Calculated properties

monoclinic Sr8Hf7VN16 (C2/m) was studied in r²SCANh, where its theoretical density equals 8.25 g cm⁻³ and its decomposition energy (negative if stable) equals 87 meV/atom.

Within r²SCAN+rVV10, 2H-LiNbSe2 is found to have a theoretical density of 5.96 g cm⁻³, a decomposition energy (negative if stable) of -33 meV/atom and a cohesive energy per atom of 4.70 eV/atom.

NbPd3 (P63/mmc) was studied in r2SCAN, where its theoretical density equals 11.18 g cm⁻³, its decomposition energy (negative if stable) equals 30 meV/atom, its cohesive energy per atom equals 5.10 eV/atom and its D(EF) equals 0.56 per eV per atom.

monoclinic Cs2RbGaOS2 (P21/c) was studied in r2SCAN, where its theoretical density equals 3.94 g cm⁻³, its decomposition energy (negative if stable) equals 0 meV/atom and its cohesive energy per atom equals 3.46 eV/atom.

Within r²SCAN+U, orthorhombic Mn2SnO6 (Pnma) is found to have a theoretical density of 5.38 g cm⁻³ and a decomposition energy (negative if stable) of 78 meV/atom.

Within r2SCAN, tetragonal La2Ni2Pd4B (I4/mmm) is found to have a theoretical density of 9.285 g cm⁻³, a mean nearest-neighbour (NN) spacing of 2.318 Å, a unit-cell parameter a of 5.942 Å, a c-axis length of 8.425 Å and an avg. NN distance (Ni) of 2.031 Å.

Within r²SCAN+rVV10, monoclinic NbRuWTe6 (P21) is found to have a theoretical density of 8.09 g cm⁻³, a decomposition energy (negative if stable) of 24 meV/atom, a cohesive energy per atom of 4.43 eV/atom and a D(EF) of 0.18 per eV per atom.

Within r2SCAN, rhombohedral ZnAlAsS (R3m) is found to have a theoretical density of 3.83 g cm⁻³, a cohesive energy per atom of 3.32 eV/atom and a D(EF) of 0.062 per eV per atom.

amorphous Ag21Te79 was studied in r²SCAN+rVV10 (remark: a learned potential made the glass), where its density (d) equals 6.543 g cm⁻³, its Young's modulus (Y) equals 28.023 GPa, its average atomic coordination equals 3.571, its mean bond length equals 2.878 Å and its energy of formation ΔEf equals 0.068 eV/atom.

Within r2SCAN, hexagonal NaNbS2 (P63/mmc) is found to have a theoretical density of 4.20 g cm⁻³, a decomposition energy (negative if stable) of 6 meV/atom and a cohesive energy per atom of 4.78 eV/atom.

ScNiZn (Cmcm) was studied in r²SCAN+rVV10, where its theoretical density equals 6.20 g cm⁻³, its decomposition energy (negative if stable) equals -16 meV/atom, its cohesive energy per atom equals 4.08 eV/atom and its D(EF) equals 0.57 per eV per atom.

Within r²SCAN+rVV10, amorphous Ga47Zn27Al14In12 oxide (remark: a learned potential made the glass) is found to have a density (d) of 5.141 g cm⁻³, a Young's modulus (Y) of 108.317 GPa, a mean number of nearest neighbours around a cation of 4.575, a mean bond length of 1.938 Å and an energy of formation ΔEf of -2.053 eV/atom.

Experimentally, TiO2 (P42/mnm) has a density of 4.24 g/cm³ (rutile, specific gravity). Within r²SCAN+U, rutile (TiO2) is found to have a theoretical density of 4.23 g cm⁻³.

amorphous La59Al31Hf10 oxide was studied in r²SCAN+rVV10 (remark: a learned potential made the glass), where its mass per unit volume equals 5.74 g cm⁻³.

Within r²SCAN+rVV10, amorphous 65.8PbO-18.8Bi2O3-15.4Ga2O3 (mol%) (remark: a learned potential made the glass) is found to have a density (d) of 7.800 g cm⁻³, a Young's modulus (Y) of 36.950 GPa, a mean number of nearest neighbours around a cation of 4.286, a mean bond length of 2.201 Å and an energy of formation ΔEf of -1.408 eV/atom.

Within r2SCAN, half-Heusler LiMgSb is found to have a theoretical density of 3.51 g cm⁻³, a decomposition energy (negative if stable) of 215 meV/atom and a cohesive energy per atom of 2.43 eV/atom.